{"compound": "Mn6N", "space_group": "P-31m", "method": "PBEsol+DMFT", "long-time d-shell moment in the paramagnet (maximum over sites) [Bohr magnetons]": 0.552, "largest instantaneous d-shell moment m_inst [Bohr magnetons]": 2.147, "quasiparticle mass enhancement 1/Z": 1.742}
{"compound": "Pt2NiGe", "space_group": "No. 69", "method": "PBEsol+DMFT", "long-time d-shell moment in the paramagnet (maximum over sites) [Bohr magnetons]": 0.096, "largest instantaneous d-shell moment m_inst [Bohr magnetons]": 1.000, "quasiparticle mass enhancement 1/Z": 1.309}
{"compound": "ScTiAl6", "space_group": "No. 123", "method": "PBEsol+DMFT", "long-time d-shell moment in the paramagnet (maximum over sites) [Bohr magnetons]": 0.117, "largest instantaneous d-shell moment m_inst [Bohr magnetons]": 1.653}
{"compound": "HfTi2Pt4Sb4", "space_group": "No. 42", "method": "PBEsol+DMFT", "long-time d-shell moment in the paramagnet (maximum over sites) [Bohr magnetons]": 0.000, "largest instantaneous d-shell moment m_inst [Bohr magnetons]": 1.581}
{"compound": "Rh2CuGe", "space_group": "No. 225", "method": "PBEsol+DMFT", "long-time d-shell moment in the paramagnet (maximum over sites) [Bohr magnetons]": 0.044, "largest instantaneous d-shell moment m_inst [Bohr magnetons]": 1.164, "quasiparticle mass enhancement 1/Z": 1.127}
{"compound": "LaNiN", "space_group": "No. 131", "system": "nitrogen-site oxygen (O_N), 1 in every 8 substituted", "method": "PBEsol+DMFT", "long-time d-shell moment in the paramagnet (maximum over sites) [Bohr magnetons]": 0.027, "largest instantaneous d-shell moment m_inst [Bohr magnetons]": 0.910}
{"compound": "InPd4BiSb2", "space_group": "No. 1", "method": "PBEsol+DMFT", "long-time d-shell moment in the paramagnet (maximum over sites) [Bohr magnetons]": 0.018, "largest instantaneous d-shell moment m_inst [Bohr magnetons]": 0.714, "quasiparticle mass enhancement 1/Z": 1.014}
{"compound": "Cr3MnSe8", "space_group": "R-3m", "system": "-4.5% biaxial strain in the (0001) plane", "method": "PBEsol+DMFT", "long-time d-shell moment in the paramagnet (maximum over sites) [Bohr magnetons]": 2.885, "largest instantaneous d-shell moment m_inst [Bohr magnetons]": 3.178}
{"compound": "Ti2Co3Ge", "space_group": "P63/mmc", "method": "PBEsol+DMFT", "long-time d-shell moment in the paramagnet (maximum over sites) [Bohr magnetons]": 0.136, "largest instantaneous d-shell moment m_inst [Bohr magnetons]": 1.625, "quasiparticle mass enhancement 1/Z": 1.302}
{"compound": "SrFeO2", "space_group": "No. 63", "method": "PBEsol+DMFT", "long-time d-shell moment in the paramagnet (maximum over sites) [Bohr magnetons]": 3.820, "largest instantaneous d-shell moment m_inst [Bohr magnetons]": 3.858}
{"compound": "Rh3Ni", "space_group": "Pm-3m", "method": "PBEsol+DMFT", "long-time d-shell moment in the paramagnet (maximum over sites) [Bohr magnetons]": 0.291, "largest instantaneous d-shell moment m_inst [Bohr magnetons]": 1.302, "quasiparticle mass enhancement 1/Z": 1.486}
{"compound": "RhIn", "space_group": "R-3m", "method": "PBEsol+DMFT", "long-time d-shell moment in the paramagnet (maximum over sites) [Bohr magnetons]": 0.071, "largest instantaneous d-shell moment m_inst [Bohr magnetons]": 1.139, "quasiparticle mass enhancement 1/Z": 1.137}
{"compound": "NbAu4", "space_group": "No. 87", "method": "PBEsol+DMFT", "long-time d-shell moment in the paramagnet (maximum over sites) [Bohr magnetons]": 0.476, "largest instantaneous d-shell moment m_inst [Bohr magnetons]": 1.842, "quasiparticle mass enhancement 1/Z": 1.240}
{"compound": "NiAuCuIn", "space_group": "No. 131", "method": "PBEsol+DMFT", "long-time d-shell moment in the paramagnet (maximum over sites) [Bohr magnetons]": 0.070, "largest instantaneous d-shell moment m_inst [Bohr magnetons]": 0.951, "quasiparticle mass enhancement 1/Z": 1.294}
{"compound": "Zr3Ir2RhGa3(10-10) surface", "space_group": "No. 189", "system": "6.2-Å-thick slab", "method": "PBEsol+DMFT", "long-time d-shell moment in the paramagnet (maximum over sites) [Bohr magnetons]": 0.053, "largest instantaneous d-shell moment m_inst [Bohr magnetons]": 1.196, "quasiparticle mass enhancement 1/Z": 1.008}
{"compound": "BaV2PdO8", "space_group": "P-3", "system": "-2% biaxial strain in the (11-20) plane", "method": "PBEsol+DMFT", "long-time d-shell moment in the paramagnet (maximum over sites) [Bohr magnetons]": 0.012, "largest instantaneous d-shell moment m_inst [Bohr magnetons]": 1.107}
{"compound": "RhCoZnSn", "space_group": "No. 216", "system": "cobalt-site manganese (Mn_Co), Mn doping level: 25%", "method": "PBEsol+DMFT", "long-time d-shell moment in the paramagnet (maximum over sites) [Bohr magnetons]": 2.367, "largest instantaneous d-shell moment m_inst [Bohr magnetons]": 2.859}
{"compound": "CrZrCN(11-20) surface", "space_group": "No. 160", "system": "6.3-Å-thick slab", "method": "PBEsol+DMFT", "remark": "not the ground state", "long-time d-shell moment in the paramagnet (maximum over sites) [Bohr magnetons]": 1.466, "largest instantaneous d-shell moment m_inst [Bohr magnetons]": 2.320}
{"compound": "TiPt2Se6", "space_group": "No. 164", "system": "external pressure of 8 GPa", "method": "PBEsol+DMFT", "long-time d-shell moment in the paramagnet (maximum over sites) [Bohr magnetons]": 0.155, "largest instantaneous d-shell moment m_inst [Bohr magnetons]": 1.495, "quasiparticle mass enhancement 1/Z": 1.130}
{"compound": "ScRuZn5", "space_group": "No. 123", "method": "PBEsol+DMFT", "long-time d-shell moment in the paramagnet (maximum over sites) [Bohr magnetons]": 0.095, "largest instantaneous d-shell moment m_inst [Bohr magnetons]": 1.302, "quasiparticle mass enhancement 1/Z": 1.060}
{"compound": "Na2CoSnSe4", "space_group": "No. 82", "method": "PBEsol+DMFT", "long-time d-shell moment in the paramagnet (maximum over sites) [Bohr magnetons]": 2.730, "largest instantaneous d-shell moment m_inst [Bohr magnetons]": 2.793}
{"compound": "TaTiSi", "space_group": "No. 129", "method": "PBEsol+DMFT", "long-time d-shell moment in the paramagnet (maximum over sites) [Bohr magnetons]": 0.118, "largest instantaneous d-shell moment m_inst [Bohr magnetons]": 1.628, "quasiparticle mass enhancement 1/Z": 1.119}
{"compound": "Zr3TiN2", "space_group": "Amm2", "method": "PBEsol+DMFT", "long-time d-shell moment in the paramagnet (maximum over sites) [Bohr magnetons]": 0.087, "largest instantaneous d-shell moment m_inst [Bohr magnetons]": 1.489, "quasiparticle mass enhancement 1/Z": 1.050}
{"compound": "FeBi2", "space_group": "Pnnm", "method": "PBEsol+DMFT", "long-time d-shell moment in the paramagnet (maximum over sites) [Bohr magnetons]": 1.745, "largest instantaneous d-shell moment m_inst [Bohr magnetons]": 2.260, "quasiparticle mass enhancement 1/Z": 3.776}